Simulation summary

Crystal & Symmetry & Case & Theory & Result \\
\hline
chromium iron iodide (CrFe$_2$I$_6$) & C2/m, monoclinic & - & BEEF-vdW & average DOS within approximately ±0.2 eV of the Fermi level 0.426 states/eV per atom; near-E$_F$ spin polarization 39.39 %; largest on-site spin moment 3.541 μ_B \\
Ga$_2$B$_2$N$_3$P & P3m1, trigonal & - & vdW-DF-cx & average DOS within approximately ±0.2 eV of the Fermi level 0.131 states/eV per atom \\
Mg-Ir-Cu compound Mg$_4$IrCu & P4/mmm, tetragonal & (110) face, 9.1 Å film & vdW-DF & average DOS within approximately ±0.2 eV of the Fermi level 0.473 states/eV per atom \\
Zr2Fe & Cmcm & - & optB88-vdW & average DOS within approximately ±0.2 eV of the Fermi level 0.871 states/eV per atom; near-E$_F$ spin polarization 6.34 %; largest on-site spin moment 0.187 μ_B \\
PbSi$_4$C$_3$Ge$_2$ & Imm2, orthorhombic & - & LDA & average DOS within approximately ±0.2 eV of the Fermi level 0.177 states/eV per atom \\
Fe5RhNi2 & I4/mmm & - & r2SCAN & average DOS within approximately ±0.2 eV of the Fermi level 0.841 states/eV per atom; near-E$_F$ spin polarization -66.05 %; largest on-site spin moment 2.887 μ_B \\
Ga$_4$BP$_4$Sb & R3m, rhombohedral & at 6 GPa & r2SCAN & average DOS within approximately ±0.2 eV of the Fermi level 0.108 states/eV per atom \\
W-Ga compound WGa$_8$ & I4/mmm, tetragonal & - & HSE06 & average DOS within approximately ±0.2 eV of the Fermi level 0.408 states/eV per atom \\